{"compound": "CuTiVS4", "space_group": "Pmma, orthorhombic", "method": "r²SCAN", "field gradient Vzz (V) [×10²¹ V/m²]": -1.20, "field gradient's asymmetry (V)": 0.60, "quadrupole coupling size (V) [MHz]": 1.51, "highest NQR line (V) [MHz]": 0.310}
{"compound": "CuAuZn3", "space_group": "P21/m", "method": "r²SCAN", "field gradient Vzz (Cu) [×10²¹ V/m²]": 2.14, "field gradient's asymmetry (Cu)": 0.70, "quadrupole coupling size (Cu) [MHz]": 11.4, "highest NQR line (Cu) [MHz]": 6.16}
{"compound": "bromobenzeneboronic acid", "space_group": "P-1, triclinic", "method": "r2SCAN+rVV10", "field gradient Vzz (B) [×10²¹ V/m²]": 3.07, "field gradient's asymmetry (B)": 0.37, "quadrupole coupling size (B) [MHz]": 3.01, "highest NQR line (B) [MHz]": 1.54, "field gradient Vzz (Br) [×10²¹ V/m²]": 71.8, "field gradient's asymmetry (Br)": 0.10}
{"compound": "tetragonal cerium orthoniobate", "method": "r2SCAN+U", "field gradient Vzz (Nb) [×10²¹ V/m²]": 7.46, "field gradient's asymmetry (Nb)": 0.00, "quadrupole coupling size (Nb) [MHz]": 57.7, "highest NQR line (Nb) [MHz]": 9.61, "field gradient Vzz (O) [×10²¹ V/m²]": 1.43, "field gradient's asymmetry (O)": 0.33}
{"compound": "MnO(PO4)", "space_group": "C2/c, monoclinic", "method": "r2SCAN+U", "field gradient Vzz (Mn) [×10²¹ V/m²]": 2.78, "field gradient's asymmetry (Mn)": 0.28, "quadrupole coupling size (Mn) [MHz]": 22.2, "highest NQR line (Mn) [MHz]": 6.55, "field gradient Vzz (P) [×10²¹ V/m²]": 0.43, "field gradient's asymmetry (P)": 0.09}
{"compound": "Er3ONS2", "space_group": "C2/m, monoclinic", "method": "r²SCAN", "field gradient Vzz (O) [×10²¹ V/m²]": -1.46, "field gradient's asymmetry (O)": 0.95, "quadrupole coupling size (O) [MHz]": 0.906, "highest NQR line (O) [MHz]": 0.241, "field gradient Vzz (N) [×10²¹ V/m²]": -1.79, "field gradient's asymmetry (N)": 0.39}
{"compound": "YSn", "space_group": "Cmcm", "method": "r²SCAN", "field gradient Vzz (Sn) [×10²¹ V/m²]": -15.8, "field gradient's asymmetry (Sn)": 0.20}
{"compound": "EuV2O2F8", "space_group": "P-1, triclinic", "method": "r2SCAN+rVV10", "field gradient Vzz (V) [×10²¹ V/m²]": -0.89, "field gradient's asymmetry (V)": 0.93, "quadrupole coupling size (V) [MHz]": 1.12, "highest NQR line (V) [MHz]": 0.218, "field gradient Vzz (O) [×10²¹ V/m²]": -1.47, "field gradient's asymmetry (O)": 0.22}
{"compound": "SrAu2Sb2", "space_group": "P4/nmm, tetragonal", "method": "r2SCAN+rVV10", "field gradient Vzz (Sr) [×10²¹ V/m²]": 0.79, "field gradient's asymmetry (Sr)": 0.00, "quadrupole coupling size (Sr) [MHz]": 5.84, "highest NQR line (Sr) [MHz]": 0.973}
{"compound": "Rb2TcCl4F2", "space_group": "C2/m, monoclinic", "method": "r2SCAN+rVV10", "field gradient Vzz (F) [×10²¹ V/m²]": 11.1, "field gradient's asymmetry (F)": 0.15}
{"compound": "Y2Au2Sn", "space_group": "P42/mnm", "method": "r²SCAN", "field gradient Vzz (Sn) [×10²¹ V/m²]": 4.05, "field gradient's asymmetry (Sn)": 0.00}
{"compound": "CaAg2Ge", "space_group": "P4/nmm, tetragonal", "method": "r²SCAN", "field gradient Vzz (Ge) [×10²¹ V/m²]": 2.79, "field gradient's asymmetry (Ge)": 0.00, "quadrupole coupling size (Ge) [MHz]": 13.2, "highest NQR line (Ge) [MHz]": 2.20}
{"compound": "Ba2GaBi5", "space_group": "I4mm", "method": "r2SCAN+rVV10", "field gradient Vzz (Ba) [×10²¹ V/m²]": -3.11, "field gradient's asymmetry (Ba)": 0.14, "quadrupole coupling size (Ba) [MHz]": 17.8, "highest NQR line (Ba) [MHz]": 8.92, "field gradient Vzz (Ga) [×10²¹ V/m²]": -0.71, "field gradient's asymmetry (Ga)": 0.00}
{"compound": "MgHf12In3", "space_group": "P4/mmm, tetragonal", "method": "r²SCAN", "field gradient Vzz (Mg) [×10²¹ V/m²]": -0.09, "field gradient's asymmetry (Mg)": 0.00, "quadrupole coupling size (Mg) [MHz]": 0.434, "highest NQR line (Mg) [MHz]": 0.130}
{"compound": "Na3TaSeS3", "space_group": "R3m, rhombohedral", "method": "r2SCAN+rVV10", "field gradient Vzz (Na) [×10²¹ V/m²]": -1.09, "field gradient's asymmetry (Na)": 0.02, "quadrupole coupling size (Na) [MHz]": 2.74, "highest NQR line (Na) [MHz]": 1.37, "field gradient Vzz (Ta) [×10²¹ V/m²]": 3.11, "field gradient's asymmetry (Ta)": 0.00}
{"compound": "Ti5RhZn4", "space_group": "P4/mmm", "method": "r²SCAN", "field gradient Vzz (Rh) [×10²¹ V/m²]": -5.58, "field gradient's asymmetry (Rh)": 0.00}